Calculated properties

NpOSe in P4/nmm by r2SCAN -> modulus of rigidity 66.0 GPa, E 166 GPa, Poisson's ratio 0.26, density ρ 10.4 g/cm^3, B 113 GPa, universal elastic anisotropy index 0.35
Mg6Pt in No. 63 by r2SCAN -> modulus of rigidity 30.6 GPa, E 77.7 GPa, Poisson's ratio 0.27, density ρ 3.96 g/cm^3, B 56.0 GPa, universal elastic anisotropy index 0.32
Sc4IrZn2Al in R-3m by r2SCAN -> modulus of rigidity 50.4 GPa, E 129 GPa, Poisson's ratio 0.28, density ρ 6.07 g/cm^3, B 99.5 GPa, universal elastic anisotropy index 1.4
Fe3N in No. 20 by r2SCAN -> modulus of rigidity 75 GPa, E 197 GPa [observed: Fe3N (ε, P6322): shear modulus 78 GPa, Young's modulus 203 GPa]
CaFeP4O12 in No. 15 by r2SCAN+U -> modulus of rigidity 30.7 GPa, E 77.3 GPa, Poisson's ratio 0.26, density ρ 2.92 g/cm^3, B 51.4 GPa, universal elastic anisotropy index 1.4
Ti2InC MAX phase by r2SCAN -> modulus of rigidity 106 GPa, E 253 GPa, Poisson's ratio 0.19, density ρ 6.15 g/cm^3, B 138 GPa, universal elastic anisotropy index 0.07 [observed: density 6.19 g/cm³ (X-ray diffraction), bulk modulus 148 GPa (MAX phase)]
Ni7Fe22O40 in No. 3 by r2SCAN+U -> modulus of rigidity 72 GPa, E 192 GPa
ZnIrF6 in No. 148 by r2SCAN -> modulus of rigidity 24.1 GPa, E 60.0 GPa, Poisson's ratio 0.24, density ρ 6.21 g/cm^3, B 35.7 GPa, universal elastic anisotropy index 2.7